Calculated properties

PET-MAD-S 1.6 (machine-learned potential) predicts that MoTa10W (C2/m) (-0.75% (001) biaxial strain) has a mean atomic volume of 17.6 A^3/atom. r²SCAN+rVV10 predicts that Bi2O10Te2W (C2/c) has a Te a-axis RMS displacement at 298 K of 0.078 Å, an rms displacement of Te along the b axis at 298 K of 0.082 Å, a square root of the c-axis mean-square displacement (MSD) of Te at 298 K of 0.078 Å, an O a-axis RMS displacement at 298 K of 0.108 Å, an rms displacement of O along the b axis at 298 K of 0.102 Å and a square root of the c-axis mean-square displacement (MSD) of O at 298 K of 0.104 Å.